| crystal | space group | case | functional | remark | result |
|---|---|---|---|---|---|
| tetragonal BaIn4 | I4/mmm, #139 | dilute Cu impurity | r2SCAN | it replaces In; with a chemical potential of -0.3 eV for the replaced atom | heat of solution ΔH_sol from the pure element 0.07 eV |
| hexagonal GeSb4Te7 | P-3m1 | +1.5% shear strain between [0001] and [1-100] | r²SCAN+rVV10 | - | strain energy 0.544 meV per atom; shear component of the stress tensor 0.376 GPa |
| triclinic C13H14OS | P-1, #2 | - | r²SCAN+rVV10 | - | E_hull 139 meV per atom; cohesive energy Ec 4.89 eV/atom; D_calc 1.37 g/cc |
| monoclinic K3BS3 (100) surface | P2_1/c, #14 | K-terminated, with S beneath, from the bulk band edges | HSE06 | - | surface ionisation energy 4.33 eV |
| MgZn2Ga8 | C2/m | - | r2SCAN | - | absorption cross section per unit volume of a small sphere in water from 400 to 700 nm 3.2 μm²/μm³; absorption cross section per unit volume of a small sphere in water from 700 to 1350 nm 0.86 μm²/μm³ |
| hexagonal MoZr3Nb2N6 | P-6m2, #187 | - | PBEsol | - | lowest optical phonon frequency at Γ (imaginary shown as negative) 70.27 1/cm; e-ph resistivity at 300 K (I ∥ ab) 53.78 μΩ cm; phonon resistivity ρph parallel to c at T = 300 K 70.11 μΩ cm; dimensionless electron–phonon coupling λel-ph 0.613; electron mean free path at 300 K 4.025 nm |
| cubic ZrRuRhIn | F-43m, #216 | - | HSE06 | - | calculated band gap 0.00 eV |
| tetragonal CaMg3SiN4 | I4_1/a, #88 | Li_Mg, site (0.02, 0.09, 0.06), multiplicity 16, Wyckoff letter f | r²SCAN with HSE06 band edges | further charges may be stable | N_unpaired (q = 0) 1; N_unpaired (q = -1) 0.00 |
| monoclinic WP2 | C2/m, #12 | Al_W, 1 of 12 replaced | PET-OMat-S (machine-learned potential) | - | energy of substitution 1.24 eV |
| monoclinic NaTiSe4 | P2_1/c, #14 | under biaxial strain of +3% in the (010) plane, other dimensions fixed | DSH | - | calculated lowest direct bandgap 2.206 eV |
| TaMo2N4 | P-3m1 | (0001) surface | r2SCAN | - | surface energy 0.06 J m-2 |
| tetragonal SrAg2GaAl | P4/nmm, #129 | - | r2SCAN | - | hyperbolic window width 0.00 eV; average interband dielectric loss factor ε″ over the 800–2500 nm band 39 |
| Sr3SnSe4 | Pmm2 | - | r²SCAN and r²SCAN+rVV10 | signs depend on the cell's orientation | bare electronic contribution to r51 18.2 pm/V; bare electronic contribution to r13 16.4 pm/V; bare electronic contribution to r33 4.16 pm/V; bare electronic contribution to r42 0.42 pm/V; bare electronic contribution to r23 0.53 pm/V |
| monoclinic HgCd2Se3 | Cc, #9 | F_Se, 4a site (0.37, 0.42, 0.12), most favorable growth conditions for the defect | r²SCAN+rVV10 with HSE06 band edges | - | energy of defect formation with the Fermi level at the gap centre 0.70 eV |
| tetragonal AgGa2AsSe2 | I-4m2, #119 | holes | HSE06 + SOC | - | (PF/τ)_max (300 K) 8.1 ×10¹⁰ W/(m K² s); (PF/τ)_max (600 K) 26 ×10¹⁰ W/(m K² s); (PF/τ)_max (900 K) 47 ×10¹⁰ W/(m K² s) |
| cubic Fr2NaNdBr6 | Fm-3m, #225 | - | r²SCAN+rVV10 shifted to the HSE06 gap | 4f levels left out | n∞ 1.78; clamped-ion dielectric permittivity ε(∞) 3.16; refractive index at 589 nm 1.81; Abbe number 31; direct absorption onset at α = 1 μm⁻¹ 5.45 eV; calculated onset energy in excess of the band gap Eg 0.14 eV |
| tetragonal Mg6IrZn | I4/mmm, #139 | - | r2SCAN | - | N(E) within ~0.4 eV of EF 0.301 states/eV per atom |
| monoclinic Ba3Co2RuO9 | Cm, #8 | - | HSE06 | - | calculated minimum vertical gap between the valence and conduction bands 2.69 eV |
| tetragonal CaAgCuSi2 | I-4m2, #119 | pressure: 4.5 GPa | PBEsol | - | lowest optical phonon frequency at Γ (imaginary shown as negative) 116.6 1/cm |
| triclinic C12H14CoN4O6 | P-1, #2 | - | HSE06 | - | calculated minimum vertical gap between the valence and conduction bands 3.18 eV |
| tetragonal CdGa4As4S | I-4, #82 | - | r²SCAN+rVV10 | - | D_calc 5.21 g/cc; energy above the lowest-energy combination of other phases 88 meV per atom; cohesive energy Ec 3.30 eV/atom |
| Mn2Co3Sn | P-3m1 | - | SCAN | - | N(E) within ~0.2 eV of EF 0.490 states/eV per atom; DOS spin polarization near EF 26.03 %; largest single-site spin moment (m_max) 3.280 μB |
| tetragonal LaC2 | I4/mmm, #139 | - | r2SCAN | - | plasma energy 5.62 eV; vF,rms 7.92 ×10⁵ m/s; figure of merit ρ0λ 12.9 ×10⁻¹⁶ Ω m²; minimum plasma frequency 5.25 eV; maximum plasma frequency 6.31 eV; product of resistivity and electron mean free path along the most favourable axis 10.4 ×10⁻¹⁶ Ω m² |
| orthorhombic Sm3NS3 | Pnma, #62 | - | r²SCAN shifted to the HSE06 gap | - | refractive index na at 589 nm 2.72; nb(589 nm) 2.72; index of refraction for c-polarized light (589 nm) 2.71 |